First-principles data

## LaSeO3F (P-1), (010) facet, thickness t = 13.4 Å
HSE06 results
calculated energy gap: 5.25 eV

## YMgInS4 (Imma)
r²SCAN results
static dielectric constant: 12.5

## BaMo4(PO4)6 (P1)
r2SCAN+U results
calculated minimum direct energy gap: 1.42 eV

## MgPd2Si (Fm-3m)
r2SCAN, for the best-conducting or the mean polarisation results
remark: above a zero of ε1 at 2.34 eV that is too damped to count
lowest plasmon excitation energy (polarization-averaged or polarized along the best-conducting direction): 17.23 eV

## Nb6TeSe (Pm-3)
r²SCAN results
DOS within ~0.4 eV of E_F: 0.523 states/eV per atom
VRH shear modulus G: 86.41 GPa
Young's modulus (Voigt–Reuss–Hill average): 221.9 GPa
ΔH_mix relative to Nb3Te (Pm-3n) and Nb3Se (Pm-3n): 19.09 meV/atom
isotropic Poisson ratio (VRH): 0.284
aggregate compressional wave velocity V_P: 5.644 km s⁻¹

## Cs2PuO2F4 (C2/m)
r2SCAN+U results
O quadrupolar coupling constant C_Q (absolute value): 2.53 MHz
frequency of the uppermost O NQR line: 0.759 MHz
principal component of the electric field gradient at the fluorine site: -4.23 ×10²¹ V/m²
asymmetry parameter of the electric field gradient at F: 0.99

## Ag3Cu (P4/mmm)
MACE-MPA-0 (machine-learned potential) results
heat of formation: 0.05 eV per atom

## Ca2CdAsP (Cmc21)
r2SCAN+rVV10 results
volume: 24.3 A^3/atom

## SrBeSi (P63/mmc)
r2SCAN+rVV10 results
theoretical density: 3.22 g/cc
cohesive energy (E_coh): 3.89 eV per atom
DOS at the Fermi level: 0.22 per eV per atom

## Zn2InO2(PO4) (C2/c)
HSE06 results
calculated energy gap: 4.07 eV

## KSmGeSe4 (P21)
r2SCAN+rVV10 results
heat of formation: -1.33 eV per atom

## PdCr2S4 (Fd-3m)
r²SCAN results
volume magnetization μ_0M: 0.43 T
spin polarisation at the Fermi level: 37 %

## LiScGe (P-62m)
r²SCAN results
total solar absorptance of an opaque surface: 49 %
luminous transmittance of a 10 nm thick film: 20 %
hyperbolic window width: 0.00 eV
interband ε_2 averaged over 800–2500 nm: 15

## Li2AgSn (Fm-3m)
r²SCAN results
heat of formation: -0.29 eV per atom

## Zr2PbC (P63/mmc)
PBEsol results
theoretical density: 9.18 g/cc
DOS at the Fermi level: 0.44 per eV per atom
expt.: density 9.2 g/cm³ (M2AX (211 MAX phase), theoretical density from lattice parameters)

## amorphous Si60H19N11C10 at 2.290 g/cm³
r2SCAN+rVV10 results
remark: a learned potential made the glass; the alloy has partly unmixed; this method failed its lab check; its conductivities tend to be low
Allen–Feldman thermal conductivity κ_AF at 300 K: 0.673 W/(m K)
300 K thermal diffusivity: 0.372 mm²/s

## Au2SnBi (R-3m)
r²SCAN results
heat of formation: -0.04 eV per atom

## PbBiO2At (I4mm)
r2SCAN shifted to the HSE06 gap results
calculated energy difference ΔE (absorption onset minus band gap): 0.55 eV
direct absorption coefficient at 589 nm: 0.00 per μm
ideal PCE at 0.5 μm absorber thickness (direct transitions only): 10.6 %

## Ti4Nb2In3 (C2/m)
r²SCAN results
highest spin moment in any atom-centred sphere: 0.96 μ_B

## nickel dinitrate (Ni(NO3)2) (Pa-3)
r2SCAN+U results
volume magnetization μ_0M: 0.23 T

## Al2AsP (P-4m2)
r²SCAN results
effective mass of electrons in the (001) plane: 0.38 m_0
electron mass parallel to the c-axis: 0.24 m_0

## TlCoIrCl6 (C2)
r2SCAN+U+rVV10 results
electron effective mass at 9° from [10−1]: 17 m_0
conduction-band effective mass along the [101] axis: 38 m_0

## rhombohedral LaAlO3 (R-3c), vacancy of Al next to a vacancy of O
HSE06 results
remark: the host may rearrange around v_Al–v_O(+2); a level of v_Al–v_O may be missing
association energy ((V(Al)-V(O)) (q = +2) from V(Al) (q = 0) + V(O) (q = +2), isolated defects minus complex): 1.64 eV

## BiFeSbO6 (P312)
r2SCAN+U results
mean vibrational wavenumber of the Bi sublattice: 106 cm-1
mean vibrational wavenumber of the Fe sublattice: 256 cm-1
mean vibrational wavenumber of the Sb sublattice: 223 cm-1
mean vibrational wavenumber of the O sublattice: 402 cm-1